| Compound | Symmetry | Theory | Remark | Result |
|---|---|---|---|---|
| HOV | F4̄3m | r²SCAN | - | average spin moment per V atom including induced moments 2 μ_B |
| RhF5 | C2/c | r2SCAN+rVV10 | Some of its fitted couplings may be false, so none of these values can be relied on | average spin moment per Rh atom including induced moments 2 μ_B |
| GdNaO₄Ti | Pbcm | r²SCAN | - | average spin moment per Gd atom including induced moments 7 μ_B |
| Sr2OsO5(OH) | P1 | r²SCAN | - | average spin moment per Os atom including induced moments 1 μ_B |
| Ag₂NiO₂Se₂Sr₂ | I4/mmm | r²SCAN | - | average spin moment per Ni atom including induced moments 1.8 μ_B |
| NiO₆Ra₂W | Fm3̄m | r2SCAN+U | - | average spin moment per Ni atom including induced moments 2 μ_B |
| CsF₄Mn | P4/n | r2SCAN+U | - | average spin moment per Mn atom including induced moments 4 μ_B |
| Cs₃I₉Mo₂ | P6₃/mmc | r2SCAN+U+rVV10 | - | average spin moment per Mo atom including induced moments 3 μ_B |
| ScFeRhSi2 | I-4m2 | r²SCAN | The state that began with all its spins parallel has lost its moments, and lies 30 meV per spin above this order in r2SCAN, which is far less than parallel spins do in the model. So its spins don't follow the model, and none of these values can be relied on | average spin moment per Fe atom including induced moments 1.01 μ_B |
| O₄RuTi | Cmmm | r²SCAN | - | average spin moment per Ru atom including induced moments 1.76 μ_B |
| Gd₃O₆Y | R3̄ | r²SCAN | - | average spin moment per Gd atom including induced moments 7 μ_B |
| AgFeBrCl3 | P1 | r2SCAN+U+rVV10 | - | average spin moment per Fe atom including induced moments 5 μ_B |
| Ni2CoSb | P4/mmm | r²SCAN | - | average spin moment per Co atom including induced moments 1.95 μ_B |
| KOsONCl5 | P21/m | r2SCAN+rVV10 | - | average spin moment per Os atom including induced moments 1 μ_B |
| Cs₃GdO₃ | C2/m | r2SCAN+rVV10 | - | average spin moment per Gd atom including induced moments 7 μ_B |
| AgMoTeO6 | P-31c | r²SCAN | - | average spin moment per Mo atom including induced moments 0.79 μ_B |
| NiO₄S | Pnma | r2SCAN+U | - | average spin moment per Ni atom including induced moments 2 μ_B |
| InO₆SbV | C2/c | r2SCAN+U | - | average spin moment per V atom including induced moments 1 μ_B |
| AsBaMnO₆ | P312 | r²SCAN | - | average spin moment per Mn atom including induced moments 1.99 μ_B |
| MgCrSi2O6 | C2/c | r2SCAN+U | - | average spin moment per Cr atom including induced moments 4 μ_B |